DFT results

orthorhombic Al$_{5}$CaMg$_{7}$ [#44] was studied in DFT (r2SCAN), where its Al 3p PDOS per atom integrated over occupied states equals 3.0 and its aluminum 3p band centre (filled states only, Fermi level at zero) equals -3.14 eV.
Ca4Sb2O [P21/m] was studied in r2SCAN+rVV10, where its Sb 5s PDOS per atom integrated over occupied states equals 1.8, its occupied Sb 5s band center relative to the valence band maximum equals -8.30 eV, its Sb 5p PDOS per atom integrated over occupied states equals 4.9, its occupied Sb 5p band center relative to the valence band maximum equals -1.37 eV, its O 2p PDOS per atom integrated over occupied states equals 5.4 and its occupied O 2p band center relative to the valence band maximum equals -3.73 eV.
Within DFT (r2SCAN), orthorhombic CuGe$_{3}$La$_{3}$ [#44] is found to have a Ge 4s PDOS per atom integrated over occupied states of 1.4, a germanium 4s band centre (filled states only, Fermi level at zero) of -8.42 eV, a Ge 4p PDOS per atom integrated over occupied states of 2.9 and a germanium 4p band centre (filled states only, Fermi level at zero) of -2.34 eV.
trigonal BaO$_{6}$TaTe [#163] was studied in DFT (r2SCAN), where its Te 5p PDOS per atom integrated over occupied states equals 1.4, its tellurium 5p band centre (filled states only, Fermi level at zero) equals -7.63 eV, its O 2p PDOS per atom integrated over occupied states equals 4.9 and its oxygen 2p band centre (filled states only, Fermi level at zero) equals -4.84 eV.